compound & method & remark & result \\
\hline
non-crystalline Ta$_{0.52}$Bi$_{0.35}$Ge$_{0.13}$O$_{2.08}$ & r²SCAN+rVV10 & a learned potential made the glass & specific heat capacity in the harmonic approximation at 100 K 0.133 J/g·K; specific heat capacity in the harmonic approximation at 150 K 0.187 J/g·K; specific heat capacity in the harmonic approximation at 200 K 0.227 J/g·K; specific heat capacity in the harmonic approximation at 250 K 0.257 J/g·K; specific heat capacity in the harmonic approximation at room temperature 0.280 J/g·K; specific heat capacity in the harmonic approximation at 400 K 0.310 J/g·K \\
amorphous B27N27H24Si22 at 2.616 g/cm³ & r²SCAN+rVV10 & a learned potential made the glass; the glass is under strong stress & specific heat capacity in the harmonic approximation at 100 K 0.190 J/g·K; specific heat capacity in the harmonic approximation at 150 K 0.363 J/g·K; specific heat capacity in the harmonic approximation at 200 K 0.537 J/g·K; specific heat capacity in the harmonic approximation at 250 K 0.702 J/g·K; specific heat capacity in the harmonic approximation at room temperature 0.850 J/g·K; specific heat capacity in the harmonic approximation at 400 K 1.09 J/g·K \\
a-Fe$_{0.7}$B$_{0.24}$W$_{0.06}$ & r²SCAN & a learned potential made the glass & specific heat capacity in the harmonic approximation at 500 K 0.443 J/g·K; specific heat capacity in the harmonic approximation at 600 K 0.452 J/g·K \\
a-Ta–Al–Zr–Hf–O (13.9 at.% Ta, 7.4 at.% Al, 5.8 at.% Zr, 5.2 at.% Hf and 67.7 at.% O) & r²SCAN+rVV10 & a learned potential made the glass & specific heat capacity in the harmonic approximation at 100 K 0.137 J/g·K; specific heat capacity in the harmonic approximation at 150 K 0.208 J/g·K; specific heat capacity in the harmonic approximation at 200 K 0.266 J/g·K; specific heat capacity in the harmonic approximation at 250 K 0.311 J/g·K; specific heat capacity in the harmonic approximation at room temperature 0.344 J/g·K; specific heat capacity in the harmonic approximation at 400 K 0.389 J/g·K \\
non-crystalline Hf$_{0.49}$Zr$_{0.29}$Al$_{0.22}$O$_{1.89}$ & r²SCAN+rVV10 & a learned potential made the glass & specific heat capacity in the harmonic approximation at 100 K 0.135 J/g·K; specific heat capacity in the harmonic approximation at 150 K 0.211 J/g·K; specific heat capacity in the harmonic approximation at 200 K 0.272 J/g·K; specific heat capacity in the harmonic approximation at 250 K 0.318 J/g·K; specific heat capacity in the harmonic approximation at room temperature 0.353 J/g·K; specific heat capacity in the harmonic approximation at 400 K 0.398 J/g·K \\
non-crystalline Al$_{0.63}$Hf$_{0.16}$Zr$_{0.16}$Si$_{0.05}$O$_{1.69}$ & r²SCAN+rVV10 & a learned potential made the glass & specific heat capacity in the harmonic approximation at 500 K 0.646 J/g·K; specific heat capacity in the harmonic approximation at 600 K 0.677 J/g·K \\
non-crystalline Te$_{0.63}$As$_{0.37}$ & r²SCAN+rVV10 & a learned potential made the glass & specific heat capacity in the harmonic approximation at 500 K 0.228 J/g·K; specific heat capacity in the harmonic approximation at 600 K 0.229 J/g·K \\
non-crystalline Hf$_{0.55}$Ba$_{0.39}$La$_{0.06}$O$_{1.58}$ & r²SCAN+rVV10 & a learned potential made the glass & specific heat capacity in the harmonic approximation at 500 K 0.319 J/g·K; specific heat capacity in the harmonic approximation at 600 K 0.327 J/g·K \\
non-crystalline Se$_{0.64}$In$_{0.19}$Si$_{0.17}$ & r²SCAN+rVV10 & a learned potential made the glass & specific heat capacity in the harmonic approximation at 500 K 0.314 J/g·K; specific heat capacity in the harmonic approximation at 600 K 0.317 J/g·K \\
non-crystalline Ta$_{0.92}$Zr$_{0.08}$O$_{x}$ & r²SCAN+rVV10 & a learned potential made the glass & specific heat capacity in the harmonic approximation at 100 K 0.129 J/g·K; specific heat capacity in the harmonic approximation at 150 K 0.190 J/g·K; specific heat capacity in the harmonic approximation at 200 K 0.237 J/g·K; specific heat capacity in the harmonic approximation at 250 K 0.272 J/g·K; specific heat capacity in the harmonic approximation at room temperature 0.299 J/g·K; specific heat capacity in the harmonic approximation at 400 K 0.335 J/g·K \\
non-crystalline aluminum zirconium silicon oxynitride (Al$_{0.7}$Zr$_{0.24}$Si$_{0.06}$O$_{0.66}$N$_{0.66}$) & r²SCAN+rVV10 & a learned potential made the glass & specific heat capacity in the harmonic approximation at 500 K 0.781 J/g·K; specific heat capacity in the harmonic approximation at 600 K 0.821 J/g·K \\
non-crystalline antimony-tellurium (40 at.% Sb and 60 at.% Te) & r²SCAN+rVV10 & a learned potential made the glass & specific heat capacity in the harmonic approximation at 100 K 0.169 J/g·K; specific heat capacity in the harmonic approximation at 150 K 0.184 J/g·K; specific heat capacity in the harmonic approximation at 200 K 0.190 J/g·K; specific heat capacity in the harmonic approximation at 250 K 0.193 J/g·K; specific heat capacity in the harmonic approximation at room temperature 0.195 J/g·K; specific heat capacity in the harmonic approximation at 400 K 0.197 J/g·K \\
non-crystalline zinc tin indium oxide (Sn/(Zn+Sn+In) = 0.23, In/(Zn+Sn+In) = 0.17) & r²SCAN+rVV10 & a learned potential made the glass & specific heat capacity in the harmonic approximation at 100 K 0.198 J/g·K; specific heat capacity in the harmonic approximation at 150 K 0.283 J/g·K; specific heat capacity in the harmonic approximation at 200 K 0.347 J/g·K; specific heat capacity in the harmonic approximation at 250 K 0.394 J/g·K; specific heat capacity in the harmonic approximation at room temperature 0.427 J/g·K; specific heat capacity in the harmonic approximation at 400 K 0.469 J/g·K \\
non-crystalline SiCNH (atomic ratio Si:C:N:H = 58:8:29:5, mass density 2.353 g cm⁻³) & r²SCAN+rVV10 & a learned potential made the glass & specific heat capacity in the harmonic approximation at 100 K 0.221 J/g·K; specific heat capacity in the harmonic approximation at 150 K 0.388 J/g·K; specific heat capacity in the harmonic approximation at 200 K 0.532 J/g·K; specific heat capacity in the harmonic approximation at 250 K 0.648 J/g·K; specific heat capacity in the harmonic approximation at room temperature 0.741 J/g·K; specific heat capacity in the harmonic approximation at 400 K 0.872 J/g·K \\
non-crystalline hafnium silicon oxynitride (Hf$_{0.73}$Si$_{0.27}$O$_{0.839}$N$_{0.774}$) & r²SCAN+rVV10 & a learned potential made the glass & specific heat capacity in the harmonic approximation at 500 K 0.346 J/g·K; specific heat capacity in the harmonic approximation at 600 K 0.361 J/g·K \\
amorphous In95Ga5 oxide & r²SCAN+rVV10 & a learned potential made the glass & specific heat capacity in the harmonic approximation at 500 K 0.417 J/g·K; specific heat capacity in the harmonic approximation at 600 K 0.428 J/g·K \\
non-crystalline silicon-carbon (64 at.% Si and 36 at.% C, mass density 2.368 g cm⁻³) & r²SCAN+rVV10 & a learned potential made the glass & specific heat capacity in the harmonic approximation at 100 K 0.212 J/g·K; specific heat capacity in the harmonic approximation at 150 K 0.384 J/g·K; specific heat capacity in the harmonic approximation at 200 K 0.533 J/g·K; specific heat capacity in the harmonic approximation at 250 K 0.652 J/g·K; specific heat capacity in the harmonic approximation at room temperature 0.744 J/g·K; specific heat capacity in the harmonic approximation at 400 K 0.869 J/g·K \\
non-crystalline Zr$_{0.5}$N$_{0.31}$Al$_{0.19}$ & r²SCAN & a learned potential made the glass & specific heat capacity in the harmonic approximation at 500 K 0.424 J/g·K; specific heat capacity in the harmonic approximation at 600 K 0.433 J/g·K \\
non-crystalline S$_{0.34}$Se$_{0.33}$Ge$_{0.25}$Si$_{0.08}$ & r²SCAN+rVV10 & a learned potential made the glass & specific heat capacity in the harmonic approximation at 100 K 0.242 J/g·K; specific heat capacity in the harmonic approximation at 150 K 0.308 J/g·K; specific heat capacity in the harmonic approximation at 200 K 0.348 J/g·K; specific heat capacity in the harmonic approximation at 250 K 0.373 J/g·K; specific heat capacity in the harmonic approximation at room temperature 0.389 J/g·K; specific heat capacity in the harmonic approximation at 400 K 0.407 J/g·K \\
non-crystalline Al$_{0.54}$B$_{0.26}$Si$_{0.2}$O$_{1.6}$ & r²SCAN+rVV10 & a learned potential made the glass & specific heat capacity in the harmonic approximation at 100 K 0.262 J/g·K; specific heat capacity in the harmonic approximation at 150 K 0.428 J/g·K; specific heat capacity in the harmonic approximation at 200 K 0.573 J/g·K; specific heat capacity in the harmonic approximation at 250 K 0.695 J/g·K; specific heat capacity in the harmonic approximation at room temperature 0.797 J/g·K; specific heat capacity in the harmonic approximation at 400 K 0.948 J/g·K \\
non-crystalline Ti$_{0.8}$Nb$_{0.12}$Pb$_{0.08}$O$_{x}$ & r²SCAN+rVV10 & a learned potential made the glass & specific heat capacity in the harmonic approximation at 100 K 0.211 J/g·K; specific heat capacity in the harmonic approximation at 150 K 0.335 J/g·K; specific heat capacity in the harmonic approximation at 200 K 0.433 J/g·K; specific heat capacity in the harmonic approximation at 250 K 0.507 J/g·K; specific heat capacity in the harmonic approximation at room temperature 0.561 J/g·K; specific heat capacity in the harmonic approximation at 400 K 0.632 J/g·K \\
non-crystalline Se$_{0.64}$Te$_{0.22}$Ga$_{0.14}$ & r²SCAN+rVV10 & a learned potential made the glass & specific heat capacity in the harmonic approximation at 500 K 0.278 J/g·K; specific heat capacity in the harmonic approximation at 600 K 0.279 J/g·K \\
non-crystalline hafnium aluminum oxynitride (Hf$_{0.8}$Al$_{0.2}$O$_{0.76}$N$_{0.76}$) & r²SCAN+rVV10 & a learned potential made the glass & specific heat capacity in the harmonic approximation at 100 K 0.113 J/g·K; specific heat capacity in the harmonic approximation at 150 K 0.166 J/g·K; specific heat capacity in the harmonic approximation at 200 K 0.210 J/g·K; specific heat capacity in the harmonic approximation at 250 K 0.244 J/g·K; specific heat capacity in the harmonic approximation at room temperature 0.270 J/g·K; specific heat capacity in the harmonic approximation at 400 K 0.304 J/g·K \\
non-crystalline Si$_{0.65}$Na$_{0.35}$O$_{1.48}$ & r²SCAN+rVV10 & a learned potential made the glass & specific heat capacity in the harmonic approximation at 100 K 0.341 J/g·K; specific heat capacity in the harmonic approximation at 150 K 0.500 J/g·K; specific heat capacity in the harmonic approximation at 200 K 0.624 J/g·K; specific heat capacity in the harmonic approximation at 250 K 0.723 J/g·K; specific heat capacity in the harmonic approximation at room temperature 0.805 J/g·K; specific heat capacity in the harmonic approximation at 400 K 0.927 J/g·K \\
amorphous C65H35 at 1.858 g/cm³ & r²SCAN+rVV10 & a learned potential made the glass & specific heat capacity in the harmonic approximation at 100 K 0.210 J/g·K; specific heat capacity in the harmonic approximation at 150 K 0.383 J/g·K; specific heat capacity in the harmonic approximation at 200 K 0.568 J/g·K; specific heat capacity in the harmonic approximation at 250 K 0.758 J/g·K; specific heat capacity in the harmonic approximation at room temperature 0.948 J/g·K; specific heat capacity in the harmonic approximation at 400 K 1.30 J/g·K \\
amorphous Al56Si44 oxide & r²SCAN+rVV10 & a learned potential made the glass & specific heat capacity in the harmonic approximation at 100 K 0.247 J/g·K; specific heat capacity in the harmonic approximation at 150 K 0.410 J/g·K; specific heat capacity in the harmonic approximation at 200 K 0.551 J/g·K; specific heat capacity in the harmonic approximation at 250 K 0.668 J/g·K; specific heat capacity in the harmonic approximation at room temperature 0.764 J/g·K; specific heat capacity in the harmonic approximation at 400 K 0.903 J/g·K \\
non-crystalline La$_{0.31}$Zr$_{0.31}$Y$_{0.2}$Ta$_{0.18}$O$_{1.84}$ & r²SCAN+rVV10 & a learned potential made the glass & specific heat capacity in the harmonic approximation at 500 K 0.426 J/g·K; specific heat capacity in the harmonic approximation at 600 K 0.438 J/g·K \\
non-crystalline hafnium lanthanum silicon oxynitride (Hf$_{0.74}$La$_{0.17}$Si$_{0.09}$O$_{1.166}$N$_{0.5}$) & r²SCAN+rVV10 & a learned potential made the glass & specific heat capacity in the harmonic approximation at 100 K 0.122 J/g·K; specific heat capacity in the harmonic approximation at 150 K 0.175 J/g·K; specific heat capacity in the harmonic approximation at 200 K 0.217 J/g·K; specific heat capacity in the harmonic approximation at 250 K 0.249 J/g·K; specific heat capacity in the harmonic approximation at room temperature 0.273 J/g·K; specific heat capacity in the harmonic approximation at 400 K 0.303 J/g·K \\
non-crystalline Zn$_{0.55}$Ga$_{0.28}$Zr$_{0.17}$O$_{1.31}$ & r²SCAN+rVV10 & a learned potential made the glass & specific heat capacity in the harmonic approximation at 500 K 0.566 J/g·K; specific heat capacity in the harmonic approximation at 600 K 0.583 J/g·K \\
non-crystalline Hf$_{0.85}$Y$_{0.15}$O$_{x}$ & r²SCAN+rVV10 & a learned potential made the glass & specific heat capacity in the harmonic approximation at 500 K 0.334 J/g·K; specific heat capacity in the harmonic approximation at 600 K 0.344 J/g·K \\
non-crystalline Ta$_{0.58}$Y$_{0.34}$Zr$_{0.08}$O$_{2.12}$ & r²SCAN+rVV10 & a learned potential made the glass & specific heat capacity in the harmonic approximation at 100 K 0.142 J/g·K; specific heat capacity in the harmonic approximation at 150 K 0.210 J/g·K; specific heat capacity in the harmonic approximation at 200 K 0.263 J/g·K; specific heat capacity in the harmonic approximation at 250 K 0.303 J/g·K; specific heat capacity in the harmonic approximation at room temperature 0.332 J/g·K; specific heat capacity in the harmonic approximation at 400 K 0.370 J/g·K \\
a-Co$_{0.63}$Fe$_{0.19}$B$_{0.18}$ & r²SCAN & a learned potential made the glass & specific heat capacity in the harmonic approximation at 500 K 0.475 J/g·K; specific heat capacity in the harmonic approximation at 600 K 0.483 J/g·K \\